We ran r²SCAN shifted to the HSE06 gap on orthorhombic Sr₅VN₅ [Pbcm, no. 57] and found that its calculated onset above band gap is 0.40 eV, its onset of direct absorption at 10 per μm is 3.11 eV, its direct absorption at 589 nm is 0.00 per μm and its efficiency of an ideal solar cell 0.5 μm thick by direct absorption is 9.3 %.
We ran r²SCAN shifted to the HSE06 gap+SOC on BaBiBSe4 [P21/m] and found that its calculated onset above band gap is 0.26 eV, its onset of direct absorption at 10 per μm is 1.94 eV, its direct absorption at 589 nm is 23 per μm and its efficiency of an ideal solar cell 0.5 μm thick by direct absorption is 24.2 %.
When rhombohedral CdIn₄P₄Se [R3m, no. 160] is calculated with r²SCAN+rVV10 shifted to the HSE06 gap, the calculated onset above band gap is 0.10 eV, the onset of direct absorption at 10 per μm is 2.62 eV, the direct absorption at 589 nm is 5.2 per μm and the efficiency of an ideal solar cell 0.5 μm thick by direct absorption is 29.7 %.
We ran r²SCAN shifted to the HSE06 gap on Sr3Cu2O4Cl2 [I4/mmm] and found that its calculated onset above band gap is 0.94 eV, its onset of direct absorption at 10 per μm is 3.39 eV, its direct absorption at 589 nm is 0.00 per μm and its efficiency of an ideal solar cell 0.5 μm thick by direct absorption is 1.2 %.
We ran r²SCAN shifted to the HSE06 gap on monoclinic Ag₂Mg₂SeO₆ [C2/m, no. 12] and found that its calculated onset above band gap is 1.46 eV, its onset of direct absorption at 10 per μm is 4.42 eV, its direct absorption at 589 nm is 0.00 per μm and its efficiency of an ideal solar cell 0.5 μm thick by direct absorption is 3.9 %.
When monoclinic K₂EuGeSe₅ [P2₁/c, no. 14] is calculated with r²SCAN+rVV10 shifted to the HSE06 gap, the calculated onset above band gap is 0.10 eV, the onset of direct absorption at 10 per μm is 1.87 eV, the direct absorption at 589 nm is 12 per μm and the efficiency of an ideal solar cell 0.5 μm thick by direct absorption is 24.3 %.
When triclinic Mn₃O₂F₄ [P1̄, no. 2] is calculated with r²SCAN+U shifted to the HSE06 gap, the calculated onset above band gap is 0.03 eV, the onset of direct absorption at 10 per μm is 1.92 eV and the efficiency of an ideal solar cell 0.5 μm thick by direct absorption is 30.5 %.
We ran r²SCAN+rVV10 shifted to the HSE06 gap on triclinic C₂₈H₁₂F₄N₄O₂S₂ [P1̄, no. 2] and found that its calculated onset above band gap is 0.03 eV and its efficiency of an ideal solar cell 0.5 μm thick by direct absorption is 21.0 %.
When monoclinic Rb₃KZn₂Sn₂ [Pm, no. 6] is calculated with r²SCAN shifted to the HSE06 gap, the calculated onset above band gap is 0.23 eV, the onset of direct absorption at 10 per μm is 1.80 eV, the direct absorption at 589 nm is 38 per μm and the efficiency of an ideal solar cell 0.5 μm thick by direct absorption is 20.5 %.
We ran r²SCAN shifted to the HSE06 gap on GaRuSbO6 [P42nm] and found that its calculated onset above band gap is 0.36 eV, its onset of direct absorption at 10 per μm is 3.29 eV, its direct absorption at 589 nm is 0.00 per μm and its efficiency of an ideal solar cell 0.5 μm thick by direct absorption is 8.7 %.
We ran r²SCAN+U shifted to the HSE06 gap on triclinic V(SO₄)₂ [P1, no. 1] and found that its calculated onset above band gap is 0.02 eV, its onset of direct absorption at 10 per μm is 3.25 eV, its direct absorption at 589 nm is 0.00 per μm and its efficiency of an ideal solar cell 0.5 μm thick by direct absorption is 13.5 %.
We ran r²SCAN+U+rVV10 shifted to the HSE06 gap on tetragonal MoF₄ [P4₂/mnm, no. 136] and found that its calculated onset above band gap is 1.85 eV, its onset of direct absorption at 10 per μm is 4.58 eV, its direct absorption at 589 nm is 0.00 per μm and its efficiency of an ideal solar cell 0.5 μm thick by direct absorption is 0.5 %.
We ran r²SCAN shifted to the HSE06 gap on NaCuHf2Se5 [Cmcm] and found that its calculated onset above band gap is 0.46 eV, its onset of direct absorption at 10 per μm is 2.48 eV, its direct absorption at 589 nm is 5.1 per μm and its efficiency of an ideal solar cell 0.5 μm thick by direct absorption is 20.0 %.
When tetragonal Cd₄TeSeS₂ [I4̄2m, no. 121] is calculated with r²SCAN+rVV10 shifted to the HSE06 gap, the calculated onset above band gap is 0.04 eV, the onset of direct absorption at 10 per μm is 3.13 eV, the direct absorption at 589 nm is 5.0 per μm and the efficiency of an ideal solar cell 0.5 μm thick by direct absorption is 28.7 %.
When hexagonal Ca₃GaN₃ [P6₃/m, no. 176] is calculated with r²SCAN shifted to the HSE06 gap, the calculated onset above band gap is 0.43 eV, the onset of direct absorption at 10 per μm is 3.05 eV, the direct absorption at 589 nm is 0.00 per μm and the efficiency of an ideal solar cell 0.5 μm thick by direct absorption is 13.1 %.
We ran r²SCAN+rVV10 shifted to the HSE06 gap on monoclinic C₁₂H₆O₄S₄ [P2₁/c, no. 14] and found that its calculated onset above band gap is 0.22 eV, its onset of direct absorption at 10 per μm is 2.06 eV and its efficiency of an ideal solar cell 0.5 μm thick by direct absorption is 17.2 %.
When MnSn2Te3 [Pnma] is calculated with r²SCAN+rVV10 shifted to the HSE06 gap, the calculated onset above band gap is 0.29 eV, the onset of direct absorption at 10 per μm is 1.71 eV, the direct absorption at 589 nm is 38 per μm and the efficiency of an ideal solar cell 0.5 μm thick by direct absorption is 22.5 %.
When Na3Tb2SbTe6 [C2/m] is calculated with r²SCAN+rVV10 shifted to the HSE06 gap (remark: 4f levels left out), the calculated onset above band gap is 0.13 eV, the onset of direct absorption at 10 per μm is 2.46 eV, the direct absorption at 589 nm is 0.00 per μm and the efficiency of an ideal solar cell 0.5 μm thick by direct absorption is 13.6 %.
We ran r²SCAN shifted to the HSE06 gap on Tm10S19 [P42/n] (remark: 4f levels left out) and found that its calculated onset above band gap is 1.10 eV, its onset of direct absorption at 10 per μm is 2.48 eV, its direct absorption at 589 nm is 0.17 per μm and its efficiency of an ideal solar cell 0.5 μm thick by direct absorption is 8.8 %.
We ran r²SCAN shifted to the HSE06 gap+SOC on CsPtAtO6 [P312] and found that its calculated onset above band gap is 0.11 eV, its onset of direct absorption at 10 per μm is 2.12 eV and its efficiency of an ideal solar cell 0.5 μm thick by direct absorption is 19.7 %.
We ran r²SCAN+U shifted to the HSE06 gap on monoclinic CsLiMoF₆ [C2, no. 5] and found that its calculated onset above band gap is 2.97 eV, its onset of direct absorption at 10 per μm is 6.13 eV, its direct absorption at 589 nm is 0.00 per μm and its efficiency of an ideal solar cell 0.5 μm thick by direct absorption is 1.1 %.
We ran r²SCAN shifted to the HSE06 gap on tetragonal Rb₂BaNp₂O₇ [I4/mmm, no. 139] and found that its calculated onset above band gap is 0.46 eV, its onset of direct absorption at 10 per μm is 4.01 eV, its direct absorption at 589 nm is 0.00 per μm and its efficiency of an ideal solar cell 0.5 μm thick by direct absorption is 3.8 %.
We ran r²SCAN+U+rVV10 shifted to the HSE06 gap on triclinic K₂InTiCl₆ [P1̄, no. 2] and found that its calculated onset above band gap is 0.13 eV, its onset of direct absorption at 10 per μm is 3.16 eV, its direct absorption at 589 nm is 0.00 per μm and its efficiency of an ideal solar cell 0.5 μm thick by direct absorption is 7.6 %.
We ran r²SCAN shifted to the HSE06 gap on monoclinic BaErAgS₃ [C2/m, no. 12] (remark: 4f levels left out) and found that its calculated onset above band gap is 0.80 eV, its onset of direct absorption at 10 per μm is 3.57 eV, its direct absorption at 589 nm is 0.32 per μm and its efficiency of an ideal solar cell 0.5 μm thick by direct absorption is 10.7 %.